Simulation summary

A Te_{i} center in Se2Te in R-3m (Δμ at the growth limit of lowest defect ΔH_f) was studied in r2SCAN+rVV10 with HSE06 band edges (remark: further charges may be stable), where its formation energy at the VBM for charge state +4 equals -0.35 eV, its formation energy at the VBM for charge state +3 equals 0.04 eV, its formation energy at the VBM for charge state +2 equals 0.44 eV, its formation energy at the VBM for charge state +1 equals 0.85 eV and its formation energy at the VBM for charge state 0 equals 1.25 eV.

A V_{O} center in PZT 75/25 (Pb4Zr3TiO12) in Cm (2a site, fractional coordinates 0.2, 0, 0.1, growth limit where the defect forms most readily) was studied in r2SCAN with HSE06 band edges (remark: further charges may be stable; The perfect crystal gains by a distortion that a defect or a carrier set off in another calculation, so it is probably unstable at 0 K, and these numbers are for the undistorted form), where its formation energy at the VBM for charge state +2 equals -3.30 eV, its formation energy at the VBM for charge state +1 equals -0.40 eV and its formation energy at the VBM for charge state 0 equals 2.30 eV.